DFT results

With DFT (r2SCAN), we obtain for Ti3TaGe2 (P-3m1) a ρ × λ parallel to the c axis of 9.789 10⁻¹⁶ Ω m².
Calculations on tetragonal intermetallic Cd4ZnGa (P4/mmm, #123) with DFT (PBEsol) yield a ρ × λ parallel to the c axis of 9.578 10⁻¹⁶ Ω m².
Calculations on Sr3ZnIn2 (P4/mmm) with DFT (r2SCAN) yield a ρ × λ parallel to the c axis of 13.32 10⁻¹⁶ Ω m².
Calculations on tetragonal intermetallic WPtCu (I4mm, #107) with DFT (r2SCAN) yield a ρ × λ parallel to the c axis of 17.65 10⁻¹⁶ Ω m².
Calculations on ThCr2Si2-type BaRh2As2 (I4/mmm) with DFT (r2SCAN) yield a ρ × λ parallel to the c axis of 16.83 10⁻¹⁶ Ω m².
With DFT (r2SCAN), we obtain for rhombohedral intermetallic Sr2ZnAl (R3m, #160) a ρ × λ parallel to the c axis of 24.67 10⁻¹⁶ Ω m².
Calculations on tetragonal BaCd2AgGe (barium cadmium silver germanide) (I4mm, #107) with DFT (r2SCAN) yield a ρ × λ parallel to the c axis of 16.70 10⁻¹⁶ Ω m².
Calculations on Zr2Au (I4/mcm) with DFT (r2SCAN) yield a ρ × λ parallel to the c axis of 6.480 10⁻¹⁶ Ω m².
With DFT (r2SCAN), we obtain for tetragonal SrAg2GaSi (strontium silver gallium silicide) (I4mm, #107) a ρ × λ parallel to the c axis of 10.67 10⁻¹⁶ Ω m².
Calculations on trigonal intermetallic LaCaCu2Ga2 (P-3m1, #164) with DFT (r2SCAN) yield a ρ × λ parallel to the c axis of 17.87 10⁻¹⁶ Ω m².
Calculations on rhombohedral Zr2Pd3Si (zirconium palladium silicide) (R-3m, #166) with DFT (r2SCAN) yield a ρ × λ parallel to the c axis of 12.80 10⁻¹⁶ Ω m².
Calculations on ScSi2 (I41/amd) with DFT (r2SCAN) yield a ρ × λ parallel to the c axis of 9.145 10⁻¹⁶ Ω m².